Simulation summary

compound; symmetry; functional; result; observed
RhCaBa3O6; R-3c; hybrid DFT (HSE06); magnitude of the largest Rh magnetic moment within atomic spheres 0.60 μ_B; -
CuCo2P2O8; P-1; hybrid DFT (HSE06); "magnitude of the largest Co magnetic moment within atomic spheres 2.60 μ_B; magnitude of the largest Cu magnetic moment within atomic spheres 0.76 μ_B"; -
C18H20CuN2O4; P-1; hybrid DFT (HSE06); magnitude of the largest Cu magnetic moment within atomic spheres 0.71 μ_B; -
MnF2 (manganese(II) fluoride); P4_2/nmc; hybrid DFT (HSE06); magnitude of the largest Mn magnetic moment within atomic spheres 4.32 μ_B; MnF2 (rutile, P42/mnm): ordered moment = 5 μB (for Mn)
Fe2AgBr6Cl2; P-1; hybrid DFT (HSE06); "magnitude of the largest Fe magnetic moment within atomic spheres 3.82 μ_B; magnitude of the largest Ag magnetic moment within atomic spheres 0.29 μ_B; magnitude of the largest Cl magnetic moment within atomic spheres 0.19 μ_B; magnitude of the largest Br magnetic moment within atomic spheres 0.14 μ_B"; -
Cu2MnCl5; Cm; hybrid DFT (HSE06); "magnitude of the largest Mn magnetic moment within atomic spheres 4.35 μ_B; magnitude of the largest Cu magnetic moment within atomic spheres 0.35 μ_B; magnitude of the largest Cl magnetic moment within atomic spheres 0.11 μ_B"; -
Cs2VW3O12; R-3m; hybrid DFT (HSE06); magnitude of the largest V magnetic moment within atomic spheres 0.78 μ_B; -
Mo3Ca2O8; P-1; hybrid DFT (HSE06); magnitude of the largest Mo magnetic moment within atomic spheres 1.04 μ_B; -
Co2V3WP6O24; P1; hybrid DFT (HSE06); "magnitude of the largest Co magnetic moment within atomic spheres 2.69 μ_B; magnitude of the largest V magnetic moment within atomic spheres 1.53 μ_B; magnitude of the largest W magnetic moment within atomic spheres 0.43 μ_B"; -
MoCoRa2O6; Fm-3m; hybrid DFT (HSE06); magnitude of the largest Co magnetic moment within atomic spheres 2.68 μ_B; -
C10H8N2O8Se2V2; P-1; hybrid DFT (HSE06); magnitude of the largest V magnetic moment within atomic spheres 0.69 μ_B; -
TiSiTe3; R-3; hybrid DFT (HSE06); magnitude of the largest Ti magnetic moment within atomic spheres 0.89 μ_B; -
CeSbOS2; P2_1/m; hybrid DFT (HSE06); magnitude of the largest Ce magnetic moment within atomic spheres 0.89 μ_B; -
wadsleyite-type manganese orthogermanate; -; hybrid DFT (HSE06); magnitude of the largest Mn magnetic moment within atomic spheres 4.24 μ_B; -
Cs2Hg2F7; P-1; hybrid DFT (HSE06); "magnitude of the largest F magnetic moment within atomic spheres 0.24 μ_B; magnitude of the largest Hg magnetic moment within atomic spheres 0.17 μ_B"; -
FeTlTeO6; P-31c; hybrid DFT (HSE06); magnitude of the largest Fe magnetic moment within atomic spheres 4.05 μ_B; -
Cs2UMo3O12; P2/c; hybrid DFT (HSE06); magnitude of the largest Mo magnetic moment within atomic spheres 0.46 μ_B; -
Mo3NaO8; C2/m; hybrid DFT (HSE06); magnitude of the largest Mo magnetic moment within atomic spheres 1.63 μ_B; -
Ti2MnO5; C2/c; hybrid DFT (HSE06); magnitude of the largest Mn magnetic moment within atomic spheres 4.20 μ_B; -
MnCoBr4; C2/m; hybrid DFT (HSE06); "magnitude of the largest Mn magnetic moment within atomic spheres 4.55 μ_B; magnitude of the largest Co magnetic moment within atomic spheres 2.69 μ_B"; -
Cr10BaO15; Cmce; hybrid DFT (HSE06); magnitude of the largest Cr magnetic moment within atomic spheres 2.80 μ_B; -
Pd3LaBa4O12; C2/m; hybrid DFT (HSE06); "magnitude of the largest O magnetic moment within atomic spheres 0.15 μ_B; magnitude of the largest Pd magnetic moment within atomic spheres 0.12 μ_B"; -
NiMgO2; P4/mmm; hybrid DFT (HSE06); magnitude of the largest Ni magnetic moment within atomic spheres 1.67 μ_B; -
Mn4SrO8; R-3m; hybrid DFT (HSE06); magnitude of the largest Mn magnetic moment within atomic spheres 4.10 μ_B; -
Ca2LaPtO6; P21/c; hybrid DFT (HSE06); "magnitude of the largest Pt magnetic moment within atomic spheres 0.40 μ_B; magnitude of the largest O magnetic moment within atomic spheres 0.11 μ_B"; -
K2TaCl6 (potassium hexachlorotantalate(IV)); Fm-3m; hybrid DFT (HSE06); magnitude of the largest Ta magnetic moment within atomic spheres 0.56 μ_B; -
MoAg2CsCl8; P-1; hybrid DFT (HSE06); "magnitude of the largest Mo magnetic moment within atomic spheres 1.32 μ_B; magnitude of the largest Cl magnetic moment within atomic spheres 0.21 μ_B; magnitude of the largest Ag magnetic moment within atomic spheres 0.16 μ_B"; -
Ba7Cr(BO3)6; P-1; hybrid DFT (HSE06); magnitude of the largest Cr magnetic moment within atomic spheres 1.77 μ_B; -
CrAg2Br6; P-1; hybrid DFT (HSE06); "magnitude of the largest Cr magnetic moment within atomic spheres 2.94 μ_B; magnitude of the largest Ag magnetic moment within atomic spheres 0.15 μ_B; magnitude of the largest Br magnetic moment within atomic spheres 0.13 μ_B"; -
TaNb3P6O24; R3; hybrid DFT (HSE06); magnitude of the largest Nb magnetic moment within atomic spheres 0.49 μ_B; -
CrIn2BiO6; R3; hybrid DFT (HSE06); magnitude of the largest Cr magnetic moment within atomic spheres 2.50 μ_B; -
CoK2Br6; R-3m; hybrid DFT (HSE06); "magnitude of the largest Co magnetic moment within atomic spheres 1.98 μ_B; magnitude of the largest Br magnetic moment within atomic spheres 0.12 μ_B"; -